formula, symmetry, method, result
LaV2Si2C, "P4/mmm, No. 123", PBEsol, unit cell volume (Z = 1) 90.33 Å³; volume per atom 15.05 Å³
In5P2Bi2Sb, "C2, No. 5", PBEsol, unit cell volume 632.3 Å³; number of formula units Z 2
TiPtPb, "F-43m, No. 216", EAM (force field), unit cell volume 283.6 Å³; number of formula units Z 4
MgInAl, "Imma, No. 74", HSE06, cell volume (Z = 4) 269.9 Å³; volume per atom 22.50 Å³
TaNb2PO10, "Pm, No. 6", PBEsol, unit cell volume (14 atoms) 181.4 Å³
Fr2KTaPo4, "I-42m, No. 121", r2SCAN+rVV10, unit-cell volume 758.7 Å³; number of formula units Z 2
Nb11RuSi24, "C222, No. 21", PBEsol, unit cell volume 1024 Å³; number of formula units Z 2
TaVRe, Imma, PBEsol, unit cell volume 184.1 Å³; number of atoms in the cell 12
RhPt2Ni5, I4/mmm, r2SCAN+rVV10, cell volume (Z = 2) 195.8 Å³; volume per atom 12.24 Å³
Ca3Bi2Te6, "R-3m, No. 166", r2SCAN+rVV10, cell volume (hexagonal axes) 1105 Å³; number of atoms in the cell 33
MgAg3, "P63/mmc, No. 194", r2SCAN+SOC, conventional cell volume (8 atoms) 139.5 Å³
Tb2Co21C6, Fm-3m, PBE, cell volume (116 atoms) 1174 Å³; volume per atom 10.12 Å³
B2 CoFe, -, r2SCAN+rVV10, cell volume (Z = 1) 22.59 Å³
lithium bismuthate, "R-3c, No. 167", PBE, "unit cell volume (hexagonal axes, Z = 6) 372.9 Å³"
Ta3NbCr3, "P-6m2, No. 187", HSE06, unit cell volume 106.8 Å³; number of atoms in the cell 7
CaNiN, P42/mmc, SOGGA, unit cell volume 85.45 Å³; number of formula units Z 2
AlB5N6, "C2, No. 5", PBEsol, cell volume (Z = 2) 157.4 Å³
Nb2Cu, I4/mcm, r2SCAN, volume of the unit cell 192.0 Å³; number of atoms in the cell 12; volume per atom 16.00 Å³
MgCd2BeSSe3, Pm, optB88-vdW, unit cell volume (8 atoms) 196.2 Å³
Sc2NiIr, P4/mmm, r2SCAN, unit cell volume 64.52 Å³; number of formula units Z 1; volume per atom 16.13 Å³
TiNbMoZn, "P4mm, No. 99", PBEsol, volume of the unit cell (4 atoms) 62.40 Å³
Mo4CuGeC2, "P-6m2, No. 187", r2SCAN+SOC, conventional cell volume (Z = 1) 104.2 Å³
TaW3S4Se4, P3m1, GFN1-xTB (tight binding), unit-cell volume 213.2 Å³; number of atoms in the cell 12
Ta2V2CN3, "P-6m2, No. 187", PET-OMAD-S (machine-learned potential), unit-cell volume 77.85 Å³; number of formula units Z 1